Task: estimate the DFT-r2SCAN result for cubic ScPt2Ga (space group Fm-3m).
Answer: cell volume V 257.6 Å³ and number of formula units Z 4

Q: What does PET-OMat-S (machine-learned potential) give for trigonal Sn3Ge5 (space group P3m1)?
A: The cell volume V is 228.2 Å³ and the number of formula units Z is 1.

Q: What does r2SCAN+rVV10 give for triclinic TlSnS3 (space group P-1)?
A: The cell volume V (10 atoms) is 259.6 Å³.

Q: What does MACE-MPA-0 (machine-learned potential) give for tetragonal Ru3PtNiSi5 (space group P4mm)?
A: The cell volume V (Z = 1) is 126.7 Å³.

Task: estimate the SevenNet-0 (machine-learned potential) result for cubic NiMn2Se4 (space group Fd-3m).
Answer: cell volume V 1008 Å³, number of atoms in the cell 56 and volume per atom 17.99 Å³

Q: What does HSE06+D3(BJ) give for monoclinic ordered Ti0.5Zr0.5S1.5Se0.5 (space group Cm)?
A: The cell volume V is 243.1 Å³ and the number of atoms in the cell is 12.

Q: What does DFT-PBE give for trigonal Co2NiSi6 (space group P-3m1)?
A: The cell volume V is 117.1 Å³ and the number of atoms in the cell is 9.

Q: What does DFT-r2SCAN give for NaDyPd6O8 (space group Pm-3)?
A: The cell volume V is 190.4 Å³, the number of formula units Z is 1 and the volume per atom is 11.90 Å³.

Q: What does r2SCAN+rVV10 give for monoclinic Fe2SeS2 (space group C2/m)?
A: The cell volume V (Z = 4) is 385.0 Å³.

Q: What does rMS-RPBEl give for YBi (space group Pm-3m)?
A: The cell volume V is 58.73 Å³, the number of formula units Z is 1 and the volume per atom is 29.36 Å³.

Task: estimate the RPBE result for rhombohedral Ce15B8N25 (space group R-3c).
Answer: cell volume V (hexagonal axes, Z = 6) 3715 Å³

Q: What does AM05 give for monoclinic ordered Cd0.2Mg0.8Se0.6Te0.4 (space group Cm)?
A: The cell volume V (20 atoms) is 593.1 Å³.

Task: estimate the DFT-PBEsol result for orthorhombic La2ZrS5 (space group Pnma).
Answer: cell volume V (Z = 4) 675.5 Å³

Task: estimate the MACE-MPA-0+D3(BJ) (machine-learned potential) result for TiSnS4 (space group Imma).
Answer: cell volume V (24 atoms) 506.3 Å³

Q: What does MS0 give for cubic BaLu2Se4 (space group Fd-3m)?
A: The cell volume V (56 atoms) is 1823 Å³.

Q: What does MACE-MPA-0+D3(BJ) (machine-learned potential) give for HfZrO4 (space group I41/amd)?
A: The cell volume V (24 atoms) is 263.7 Å³.

Task: estimate the r2SCAN+rVV10 result for trigonal AlSiTe3 (space group P-31m).
Answer: cell volume V (10 atoms) 291.6 Å³

Q: What does r2SCAN+SOC give for hexagonal Ba3NAs (space group P6_3/mmc)?
A: The cell volume V (Z = 2) is 305.3 Å³ and the volume per atom is 30.53 Å³.

Q: What does DFT-r2SCAN give for tetragonal La2Ni3ZnSi4 (space group P-4m2)?
A: The cell volume V is 165.4 Å³ and the number of atoms in the cell is 10.

Q: What does r2SCAN+U give for monoclinic CaTi4O8 (space group C2/m)?
A: The cell volume V is 345.8 Å³, the number of atoms in the cell is 26 and the volume per atom is 13.30 Å³.

Task: estimate the DFT-r2SCAN result for monoclinic EuCO2Cl (space group C2/m).
Answer: cell volume V 310.8 Å³ and number of formula units Z 4

Q: What does DFT-PBE give for Al4PAs3 (space group R3m)?
A: The cell volume V (hexagonal axes, 24 atoms) is 548.3 Å³ and the volume per atom is 22.84 Å³.

Task: estimate the DFT-PBEsol result for Cr3Al (space group Pm-3n).
Answer: cell volume V (8 atoms) 93.85 Å³

Task: estimate the DFT-PBEsol result for Rb2AgNiF6 (space group Fm-3m).
Answer: cell volume V 591.3 Å³ and number of atoms in the cell 40